DFT results

B4AsPSb2 [P-42m]; PBEsol; density: 5.415 g/cm³; mean distance to the nearest neighbour: 2.078 Å; mean distance from As to its 4 nearest neighbours: 2.110 Å; mean distance from P to its 4 nearest neighbours: 2.015 Å
CuPb2Sn2 [Ccc2]; r2SCAN; formation energy: 0.1 eV/atom